Computed values

When KGaGeSeS3 (P1) is calculated with DFT-PBEsol, the unit cell volume (7 atoms) is 190.5 Å³.
When HfFe5 (F-43m, no. 216) is calculated with DFT-r2SCAN, the unit cell volume is 319.8 Å³ and the number of atoms in the cell is 24.
We ran r²SCAN+rVV10 on SrLa5Te6 (C2/m, no. 12) and found that its unit cell volume is 818.4 Å³ and its number of atoms in the cell is 24.
We ran optB88-vdW on Ti6Ga2S (Fm-3m, no. 225) and found that its unit cell volume is 612.4 Å³ and its number of formula units Z is 4.
When strontium carbonate (R32, no. 155) is calculated with vdW-DF-cx, the unit-cell volume (hexagonal axes, 15 atoms) is 217.5 Å³ and the volume per atom is 14.50 Å³.
When Sn2IF3 (Cmcm, no. 63) is calculated with DFT-HSE06, the cell volume V (24 atoms) is 566.2 Å³ and the volume per atom is 23.59 Å³.
When MgGaAlO4 (P4_122, no. 91) is calculated with DFT-r2SCAN, the conventional cell volume (Z = 4) is 276.9 Å³.
We ran DFT-r2SCAN on Nb2In (I4/mmm, no. 139) and found that its volume of the conventional unit cell (6 atoms) is 116.2 Å³.